K2PbSe2 in P-3m1 by PET-OMAD-S (machine-learned potential) → lowest zone-centre optic mode frequency (negative when imaginary) 30.29 cm⁻¹
InMnAg2S4 in I-4 by r2SCAN + spin-orbit coupling → MCA constant -0.10 MJ/m³, spin-only magnetisation 0.25 T
HgLiKS2 in I-4m2 by HSE06 hybrid DFT → calculated band-gap energy 1.96 eV
BiY2 in P4/nmm by r2SCAN+rVV10 → spectral reflectance R(λ) at 450 nm 38 %, spectral reflectance R(λ) at 550 nm 38 %, spectral reflectance R(λ) at 633 nm 38 %, spectral reflectance R(λ) at 650 nm 37 %
As2Se2S in P21 by r2SCAN+rVV10 → formation energy from the elements -0.13 eV atom⁻¹
dichromium pentoxide in Pmmn by r2SCAN+U+rVV10 → magnetic moment 0.00 μ_B/atom
ZrIn5 in Cm by r2SCAN meta-GGA → unscreened Drude plasma energy 5.03 eV, lowest principal unscreened plasma frequency 4.43 eV, first (lowest) plasmon energy 12.16 eV, −ε1/ε2 at 633 nm 0.36, fraction of incident sunlight absorbed by an opaque specimen 29 %, fraction of daylight transmitted by a 10-nm-thick film 11 %
zinc-blende copper(I) chloride by optB88-vdW → bulk modulus B 52 GPa [experiment: bulk modulus 39.3 GPa (sphalerite)]